DFT results

Sr2Fe2OSe2F2 (space group I4/mmm, no. 139), point defect Be(i)
functional: r2SCAN
remark: with the framework broken
binding energy of a single interstitial Be atom: -1.01 eV